Computed values

[r²SCAN] Ca₂AuSi (P2₁/m): energy above hull (E_hull) = 62 meV per atom, crystal binding energy relative to isolated atoms = 3.73 eV atom⁻¹, electronic density of states at the Fermi level N(E_F) = 0.49 per eV per atom, bare Sommerfeld coefficient = 4.60 mJ/(mol K²), mass density = 5.07 g/cm3, E_form (SOC) = -0.684 eV atom⁻¹
[r²SCAN+rVV10] copper indium telluride (CuInTe2) (Pmn2₁): energy above hull (E_hull) = 49 meV per atom, crystal binding energy relative to isolated atoms = 3.23 eV atom⁻¹, electronic density of states at the Fermi level N(E_F) = 0.007 per eV per atom, bare Sommerfeld coefficient = 0.064 mJ/(mol K²), mass density = 6.02 g/cm3, E_form (SOC) = -0.278 eV atom⁻¹; vs observed: CuInTe2 (I-42d): cohesive energy = 2.78 eV per atom (mass spectrometry), formation enthalpy = -107.1 kJ/mol; CuInTe2 (chalcopyrite, I-42d): density = 6.1 g/cm³
[r²SCAN] CsCl-type PrMg: energy above hull (E_hull) = 0.0 meV per atom, electronic density of states at the Fermi level N(E_F) = 1.05 per eV per atom, bare Sommerfeld coefficient = 4.96 mJ/(mol K²), mass density = 4.54 g/cm3
[r²SCAN] Mg₂Cu₃In₃ (P6₃/mcm): energy above hull (E_hull) = 88 meV per atom, crystal binding energy relative to isolated atoms = 2.82 eV atom⁻¹, electronic density of states at the Fermi level N(E_F) = 0.28 per eV per atom, bare Sommerfeld coefficient = 5.28 mJ/(mol K²), mass density = 6.55 g/cm3